crystal  symmetry  system  theory  result
rhombohedral lanthanum titanium trioxide  R-3c  double counting: following, kelvin: 600  PBEsol+DMFT at 600 K  magnetic-ion contribution to the states at the poorer edge of the DMFT gap (0 if there is no gap or a wide band sets it) 0.0 %
tetragonal ZnCu2O3  I-4m2  double counting: following, kelvin: 600  PBEsol+DMFT at 600 K  magnetic-ion contribution to the states at the poorer edge of the DMFT gap (0 if there is no gap or a wide band sets it) 42 %
rhombohedral chromic oxide  R-3c  u: 6.5, double counting: following, kelvin: 600  PBEsol+DMFT at 600 K with U = 6.5 eV  magnetic-ion contribution to the states at the poorer edge of the DMFT gap (0 if there is no gap or a wide band sets it) 82 %
hexagonal MoKrI3  P6_3/mmc  double counting: following, kelvin: 600  PBEsol+DMFT at 600 K  magnetic-ion contribution to the states at the poorer edge of the DMFT gap (0 if there is no gap or a wide band sets it) 0.0 %
layered perovskite SRO214  I4/mmm  double counting: following, kelvin: 600  PBEsol+DMFT at 600 K  magnetic-ion contribution to the states at the poorer edge of the DMFT gap (0 if there is no gap or a wide band sets it) 0.0 %
tetragonal FeCo2NiSe4  I-42m  double counting: fixed, kelvin: 600  PBEsol+DMFT at 600 K with a fixed double counting  magnetic-ion contribution to the states at the poorer edge of the DMFT gap (0 if there is no gap or a wide band sets it) 0.0 %
α-CrSr2O4  -  u: 8.0, double counting: following, kelvin: 600  PBEsol+DMFT at 600 K with U = 8 eV  magnetic-ion contribution to the states at the poorer edge of the DMFT gap (0 if there is no gap or a wide band sets it) 0.0 %
tetragonal AlMnLiAs2  P-4m2  double counting: following, kelvin: 600  PBEsol+DMFT at 600 K  magnetic-ion contribution to the states at the poorer edge of the DMFT gap (0 if there is no gap or a wide band sets it) 25 %
hexagonal FeBa3N3  P6_3/m  double counting: following, kelvin: 600  PBEsol+DMFT at 600 K  magnetic-ion contribution to the states at the poorer edge of the DMFT gap (0 if there is no gap or a wide band sets it) 0.0 %
tetragonal AlFeCo2  I4/mmm  double counting: fixed, kelvin: 600  PBEsol+DMFT at 600 K with a fixed double counting  magnetic-ion contribution to the states at the poorer edge of the DMFT gap (0 if there is no gap or a wide band sets it) 0.0 %
trigonal Cr2MnO8  P-3  -  PBEsol+DMFT at 600 K  magnetic-ion contribution to the states at the poorer edge of the DMFT gap (0 if there is no gap or a wide band sets it) 38 %; average long-lived magnetic moment of the Mn atoms from DMFT 2.8 μB
tetragonal Mn2La2O3S2  I4/mmm  double counting: following, kelvin: 600  PBEsol+DMFT at 600 K  magnetic-ion contribution to the states at the poorer edge of the DMFT gap (0 if there is no gap or a wide band sets it) 34 %
ZrMn4P2  P42/mnm  -  PBEsol+DMFT at 600 K with a fixed double counting  magnetic-ion contribution to the states at the poorer edge of the DMFT gap (0 if there is no gap or a wide band sets it) 0.0 %
cubic VTiSr2O6  Fm-3m  double counting: following, kelvin: 600  PBEsol+DMFT at 600 K  magnetic-ion contribution to the states at the poorer edge of the DMFT gap (0 if there is no gap or a wide band sets it) 76 %
NiTi3S6  R-3  -  PBEsol+DMFT at 600 K with a fixed double counting  magnetic-ion contribution to the states at the poorer edge of the DMFT gap (0 if there is no gap or a wide band sets it) 0.0 %
monoclinic MnB2O4  Pc  double counting: following, kelvin: 600  PBEsol+DMFT at 600 K  magnetic-ion contribution to the states at the poorer edge of the DMFT gap (0 if there is no gap or a wide band sets it) 66 %; average long-lived magnetic moment of the Mn atoms from DMFT 4.9 μB
orthorhombic Pt2CuCaO6  Cmmm  double counting: following, kelvin: 600  PBEsol+DMFT at 600 K  magnetic-ion contribution to the states at the poorer edge of the DMFT gap (0 if there is no gap or a wide band sets it) 6 %
tetragonal ferrosoferric oxide  I4_1/amd  double counting: following, kelvin: 600  PBEsol+DMFT at 600 K  magnetic-ion contribution to the states at the poorer edge of the DMFT gap (0 if there is no gap or a wide band sets it) 55 %
tetragonal Co4LuAs2  P4_2/mnm  double counting: fixed, kelvin: 600  PBEsol+DMFT at 600 K with a fixed double counting  magnetic-ion contribution to the states at the poorer edge of the DMFT gap (0 if there is no gap or a wide band sets it) 0.0 %
orthorhombic RuCoO4  Cmmm  double counting: fixed, kelvin: 600  PBEsol+DMFT at 600 K with a fixed double counting  magnetic-ion contribution to the states at the poorer edge of the DMFT gap (0 if there is no gap or a wide band sets it) 0.0 %
MnRuRhGe  P4/nmm  double counting: fixed, kelvin: 600  PBEsol+DMFT at 600 K with a fixed double counting  magnetic-ion contribution to the states at the poorer edge of the DMFT gap (0 if there is no gap or a wide band sets it) 0.0 %
YFe4Al8  I4/mmm  double counting: fixed, kelvin: 600  PBEsol+DMFT at 600 K with a fixed double counting  magnetic-ion contribution to the states at the poorer edge of the DMFT gap (0 if there is no gap or a wide band sets it) 0.0 %
monoclinic iron sesquioxide  C2/m  double counting: following, kelvin: 600  PBEsol+DMFT at 600 K  magnetic-ion contribution to the states at the poorer edge of the DMFT gap (0 if there is no gap or a wide band sets it) 45 %
tetragonal Pd2CdCuO4  P4_2/mmc  double counting: following, kelvin: 600  PBEsol+DMFT at 600 K  magnetic-ion contribution to the states at the poorer edge of the DMFT gap (0 if there is no gap or a wide band sets it) 4 %